Calculated properties

Within DFT (r2SCAN), Fe2NiB (space group I-4) (uniaxial strain ε = +1% along [001]) is found to have a mean lateral strain ε_lat of -0.249 %.